Simulation summary

| crystal | space group | method | remark | result |
|---|---|---|---|---|
| Li2LaTa2O7 | I4/mmm | DFT-r2SCAN | - | unit cell volume (24 atoms) 287.5 Å³; volume per atom 11.98 Å³ |
| HgMgH₃F | Amm2, no. 38 | DFT-PBE | - | unit cell volume (12 atoms) 151.3 Å³ |
| Sn5SSe2Te2 | R3m | PET-OMAD-S (machine-learned potential) | - | unit cell volume (hexagonal axes, 30 atoms) 824.3 Å³ |
| FeCs₂Se₂O₆ | R3̄m, no. 166 | MACE-MPA-0 (machine-learned potential) | - | unit cell volume (hexagonal axes) 624.8 Å³; number of atoms in the cell 33 |
| InAl3P4 | I-42m | DFT-PBE | - | unit cell volume (16 atoms) 357.2 Å³ |
| C10H20Cl3NbO2 | P-1 | r2SCAN+rVV10 | - | unit cell volume 693.4 Å³; number of formula units Z 2; volume per atom 9.630 Å³ |
| V₄LiO₅ | Immm, no. 71 | DFT-r2SCAN | - | unit cell volume (20 atoms) 187.0 Å³ |
| Fe2I5Br | Cm | rVV10 | doubtful: the run may have ended in a false, metastable or unconverged electronic or spin state | unit cell volume 500.2 Å³; number of formula units Z 2; volume per atom 31.26 Å³ |
| C₁₄H₁₂Ag₂F₆N₄O₄ | P1̄, no. 2 | HSE06+D3(BJ) | - | unit cell volume 445.4 Å³; number of formula units Z 1 |
| Nb₂S₅ | Pbam, no. 55 | DFT-r2SCAN | - | unit cell volume 377.6 Å³; number of formula units Z 2 |
| GaAl₃As₃Bi | Pmm2, no. 25 | DFT-PBEsol | - | unit cell volume 198.7 Å³; number of atoms in the cell 8 |
| RuSrBa₂Se₆ | I4/m, no. 87 | DFT-r2SCAN | - | unit cell volume (Z = 2) 580.4 Å³ |
| VHfO₄ | Cmmm, no. 65 | DFT-r2SCAN | - | unit cell volume (Z = 2) 134.1 Å³; volume per atom 11.17 Å³ |
| B2 lead sulfide | - | mBEEF | - | unit cell volume 48.42 Å³; number of formula units Z 1 |
| RbBaSb | F-43m | DFT (LDA) | - | unit cell volume (12 atoms) 544.5 Å³ |
| Bi₃Na₇O₁₀ | P1̄, no. 2 | DFT-r2SCAN | - | unit cell volume (Z = 1) 263.0 Å³; volume per atom 13.15 Å³ |